Computed values

Calculations on Zn4Si2O7(OH)2·H2O (Imm2) with r²SCAN yield an EFG tensor eigenvalue V_zz for Zn of -2.27 ×10²¹ V/m², a (V_xx − V_yy)/V_zz at the Zn site of 0.47, a size of the Zn NMR quadrupolar coupling C_Q of 6.70 MHz, a position of the highest-frequency peak in the zinc NQR spectrum of 1.93 MHz, an EFG tensor eigenvalue V_zz for Si of 1.37 ×10²¹ V/m² and a (V_xx − V_yy)/V_zz at the Si site of 0.01.
Calculations on Pt2Bi3Te (P-3m1) with r2SCAN+rVV10 yield an EFG tensor eigenvalue V_zz for Bi of 11.6 ×10²¹ V/m², a (V_xx − V_yy)/V_zz at the Bi site of 0.35, a size of the Bi NMR quadrupolar coupling C_Q of 119 MHz, a position of the highest-frequency peak in the bismuth NQR spectrum of 19.6 MHz, an EFG tensor eigenvalue V_zz for Te of -10.7 ×10²¹ V/m² and a (V_xx − V_yy)/V_zz at the Te site of 0.00.
Calculations on Sc2RhGe2 (C2/m) with r²SCAN yield an EFG tensor eigenvalue V_zz for Rh of 5.19 ×10²¹ V/m² and a (V_xx − V_yy)/V_zz at the Rh site of 0.38.
Calculations on TiV2B6 (P6/mmm) with r²SCAN yield an EFG tensor eigenvalue V_zz for Ti of 0.89 ×10²¹ V/m², a (V_xx − V_yy)/V_zz at the Ti site of 0.00, a size of the Ti NMR quadrupolar coupling C_Q of 5.29 MHz, a position of the highest-frequency peak in the titanium NQR spectrum of 1.13 MHz, an EFG tensor eigenvalue V_zz for V of 2.33 ×10²¹ V/m² and a (V_xx − V_yy)/V_zz at the V site of 0.00.
Calculations on RbKNbBr6 (P-31c) with r2SCAN+rVV10 yield an EFG tensor eigenvalue V_zz for Rb of 1.63 ×10²¹ V/m², a (V_xx − V_yy)/V_zz at the Rb site of 0.41, a size of the Rb NMR quadrupolar coupling C_Q of 5.27 MHz, a position of the highest-frequency peak in the rubidium NQR spectrum of 2.71 MHz, an EFG tensor eigenvalue V_zz for K of 0.92 ×10²¹ V/m² and a (V_xx − V_yy)/V_zz at the K site of 0.04.
Calculations on Na4In3RuO8 (R-3m) with r²SCAN yield an EFG tensor eigenvalue V_zz for In of 5.38 ×10²¹ V/m², a (V_xx − V_yy)/V_zz at the In site of 0.17, a size of the In NMR quadrupolar coupling C_Q of 100 MHz, a position of the highest-frequency peak in the indium NQR spectrum of 16.7 MHz, an EFG tensor eigenvalue V_zz for Ru of 17.7 ×10²¹ V/m² and a (V_xx − V_yy)/V_zz at the Ru site of 0.00.
Calculations on HoZrSb (I4/mmm) with r2SCAN+rVV10 yield an EFG tensor eigenvalue V_zz for Zr of 1.26 ×10²¹ V/m², a (V_xx − V_yy)/V_zz at the Zr site of 0.09, a size of the Zr NMR quadrupolar coupling C_Q of 5.35 MHz, a position of the highest-frequency peak in the zirconium NQR spectrum of 1.60 MHz, an EFG tensor eigenvalue V_zz for Sb of 2.05 ×10²¹ V/m² and a (V_xx − V_yy)/V_zz at the Sb site of 0.00.
With r²SCAN, we obtain for Rb2BaBi2O7 (I4/mmm) an EFG tensor eigenvalue V_zz for Rb of 1.77 ×10²¹ V/m², a (V_xx − V_yy)/V_zz at the Rb site of 0.00, a size of the Rb NMR quadrupolar coupling C_Q of 5.73 MHz, a position of the highest-frequency peak in the rubidium NQR spectrum of 2.86 MHz, an EFG tensor eigenvalue V_zz for Ba of -1.65 ×10²¹ V/m² and a (V_xx − V_yy)/V_zz at the Ba site of 0.00.